Simulation summary

compound  space group  theory  remark  result
ZnPb4  Ccce  DFT (PBEsol)  -  volume of the conventional unit cell 560.2 Å³; number of formula units Z 4
Nb2Cu3Ag  P-6m2  MACE-MPA-0 (machine-learned potential)  -  volume of the conventional unit cell (6 atoms) 89.16 Å³
ZrSe2  P2_1/c  DFT-LDA  -  volume of the conventional unit cell (Z = 4) 268.6 Å³
MgHfF6  P312  r²SCAN0  -  volume of the conventional unit cell 103.4 Å³; number of atoms in the cell 8
PbGe2Si2  R3m  PET-OMAD-S (machine-learned potential)  -  volume of the conventional unit cell (hexagonal axes, Z = 6) 740.5 Å³
CaMgCo2N2  P-4m2  DFT (PBEsol)  -  volume of the conventional unit cell 77.16 Å³; number of atoms in the cell 6
fcc In  -  r²SCAN+D4  -  volume of the conventional unit cell (4 atoms) 103.1 Å³
ScHf3Zr2  P-62m  r²SCAN+SOC  -  volume of the conventional unit cell 137.3 Å³; number of formula units Z 1; volume per atom 22.89 Å³
GaInN2  P3m1  PBEsol+D3  -  volume of the conventional unit cell 53.71 Å³; number of formula units Z 1
galena (PbS)  Fm-3m  DFT (PBEsol)  -  volume of the conventional unit cell (Z = 4) 209.2 Å³
Yb2GaPO6  I4/m  r2SCAN meta-GGA  -  volume of the conventional unit cell (20 atoms) 203.4 Å³; volume per atom 10.17 Å³
Th4AsP3Te4  I-42m  DFT (PBEsol)  -  volume of the conventional unit cell 614.8 Å³; number of formula units Z 2
Nb3Co4Ge4  Immm  DFT (PBEsol)  -  volume of the conventional unit cell 299.9 Å³; number of atoms in the cell 22
BaCrF5  C2/c  r²SCAN+U  -  volume of the conventional unit cell 489.4 Å³; number of atoms in the cell 28
UWN4  P4/mmm  TM  -  volume of the conventional unit cell (Z = 1) 65.34 Å³
TlAlPAs  R3m  r2SCAN meta-GGA  -  volume of the conventional unit cell (hexagonal axes, Z = 6) 602.9 Å³
In2Al3As2Sb3  R3m  r2SCAN meta-GGA  -  volume of the conventional unit cell (hexagonal axes) 870.0 Å³; number of atoms in the cell 30
Ba2Cu2ThS5  C2/m  r2SCAN meta-GGA  -  volume of the conventional unit cell 480.0 Å³; number of formula units Z 2; volume per atom 24.00 Å³
calcite-type GaBO3  -  RPBE  -  volume of the conventional unit cell (hexagonal axes, Z = 6) 275.9 Å³; volume per atom 9.196 Å³
matlockite-type BiOI  -  r²SCAN+rVV10  -  volume of the conventional unit cell (Z = 2) 147.8 Å³
Zr2AgAl2  P4/mbm  EAM (force field)  doubtful: it relaxed to a cell whose proportions differ from the given one's by over 8%  volume of the conventional unit cell 199.3 Å³; number of atoms in the cell 10; volume per atom 19.93 Å³
Ti3Ga7  C2/m  DFT (PBEsol)  -  volume of the conventional unit cell 303.7 Å³; number of formula units Z 2; volume per atom 15.18 Å³
Li2NiH6  P-3m1  r2SCAN meta-GGA  -  volume of the conventional unit cell 81.90 Å³; number of atoms in the cell 9
alpha-MnS  -  RPBE  -  volume of the conventional unit cell 141.3 Å³; number of atoms in the cell 8
Tl2MnCl5Br  I4mm  r²SCAN0  -  volume of the conventional unit cell (18 atoms) 482.2 Å³
TiSnSi2O8  Pmmn  DFT (PBE)  -  volume of the conventional unit cell (Z = 2) 235.3 Å³
LiScIrSb  F-43m  r2SCAN meta-GGA  -  volume of the conventional unit cell 264.7 Å³; number of formula units Z 4
BeMg3SeTe3  Cm  PET-OMAD-S (machine-learned potential)  -  volume of the conventional unit cell 454.9 Å³; number of formula units Z 2; volume per atom 28.43 Å³
AlB2-type YB2  P6/mmm  r2SCAN meta-GGA  -  volume of the conventional unit cell 36.43 Å³; number of formula units Z 1
CsCu2PS4  Pmn2_1  r2SCAN meta-GGA  -  volume of the conventional unit cell (16 atoms) 400.0 Å³; volume per atom 25.00 Å³
In3GaAl2N6  P3m1  MACE-MPA-0+D3(BJ) (machine-learned potential)  -  volume of the conventional unit cell 158.0 Å³; number of formula units Z 1
Fe5Ni3B4  Pm  DFT (PBE)  -  volume of the conventional unit cell (12 atoms) 107.6 Å³